Calculated properties

## Sc₄Pd₂CuAl (R3̄m)
DFT-r2SCAN results
nearest neighbours (Sc–Cu): 2.75 Å
nearest neighbours (Sc–Pd): 2.78 Å
nearest neighbours (Sc–Al): 2.90 Å

## RbNiNpS3 (P21/m)
r2SCAN+rVV10 results
nearest neighbours (Ni–S): 2.25 Å
nearest neighbours (Np–S): 2.65 Å
nearest neighbours (Rb–S): 3.35 Å

## Ba₂Cu₂PtO₆ (R3̄m)
DFT-r2SCAN results
nearest neighbours (Cu–O): 1.83 Å
nearest neighbours (Pt–O): 2.02 Å
nearest neighbours (Ba–O): 2.73 Å

## LaAu₅Ga₂ (Immm)
DFT-r2SCAN results
nearest neighbours (Au–Ga): 2.50 Å
nearest neighbours (La–Au): 3.35 Å

## Ta2MoO6 (C2/m)
DFT-r2SCAN results
nearest neighbours (Ta–O): 1.97 Å
nearest neighbours (Mo–O): 2.05 Å

## Cs₂LiCeI₆ (Fm3̄m)
r2SCAN+U results
nearest neighbours (Li–I): 2.98 Å
nearest neighbours (Ce–I): 3.12 Å
nearest neighbours (Cs–I): 4.31 Å

## Ag₆AlSb (P4/mmm)
DFT-r2SCAN results
nearest neighbours (Ag–Ag): 2.85 Å
nearest neighbours (Ag–Al): 2.85 Å
nearest neighbours (Ag–Sb): 2.92 Å

## RbTlCoO₃ (P1̄)
r2SCAN+U results
nearest neighbours (Co–O): 1.92 Å
nearest neighbours (Tl–O): 2.17 Å
nearest neighbours (Rb–O): 2.77 Å

## Ca₃Ag(CO₃)₄ (C2)
DFT-r2SCAN results
nearest neighbours (C–O): 1.27 Å
nearest neighbours (Ca–O): 2.30 Å
nearest neighbours (Ag–O): 2.38 Å

## Sr₂Zn₅Sn₃ (P4mm)
DFT-r2SCAN results
nearest neighbours (Zn–Zn): 2.58 Å
nearest neighbours (Zn–Sn): 2.69 Å
nearest neighbours (Sr–Sn): 3.44 Å

## LiCeBi₂ (P4/nmm)
r2SCAN+rVV10 results
nearest neighbours (Li–Bi): 2.86 Å
nearest neighbours (Bi–Bi): 3.18 Å
nearest neighbours (Ce–Bi): 3.35 Å

## LaZnInS₃ (Pnma)
DFT-r2SCAN results
nearest neighbours (Zn–S): 2.31 Å
nearest neighbours (La–S): 2.90 Å
nearest neighbours (In–S): 2.95 Å